Computed values

monoclinic PdSr₁₀ [C2/m, no. 12] by r²SCAN → theoretical density 2.83 g cm⁻³
tetragonal RhTa [P4/mmm, no. 123] by GGA-PBEsol → shear modulus of elasticity 95 GPa, E-modulus 255 GPa
tetragonal CeCu₂O₁₀RuSr₂Y [I4mm, no. 107] by r²SCAN → total magnetic moment per atom 0.00 μB/atom
cubic Ge₂In₆O₉Pt [Fm3̄m, no. 225], Pt on the Ge site by r²SCAN with HSE06 band edges → emission linewidth at room temperature for hole capture by the -2 charge state 0.32 eV
monoclinic Ba₃InN [C2/m, no. 12] by r²SCAN+rVV10 → electric field gradient Vzz at In 8.53 ×10²¹ V/m², EFG asymmetry parameter η at the In site 0.27, In NQCC (absolute value) 159 MHz, In NQR frequency ν_NQR (highest line) 26.4 MHz
LaRu2B2 [Fddd] by r²SCAN → imaginary dielectric function ε2 (interband only) at 0.5 eV 37, imaginary dielectric function ε2 (interband only) at 0.75 eV 33, imaginary dielectric function ε2 (interband only) at 1 eV 25, imaginary dielectric function ε2 (interband only) at 1.25 eV 20, imaginary dielectric function ε2 (interband only) at 1.5 eV 19, imaginary dielectric function ε2 (interband only) at 2 eV 23
tetragonal F₆LiPdTl₂ [I4/mmm, no. 139] by r²SCAN → mean atomic volume 14.4 Å³/atom
hexagonal In₃La₃PdRh₂ [P6̄2m, no. 189] by r²SCAN → volume-normalised absorption cross-section of a small spherical particle in water over 400–700 nm 16 μm²/μm³, volume-normalised absorption cross-section of a small spherical particle in water over 700–1350 nm 6.3 μm²/μm³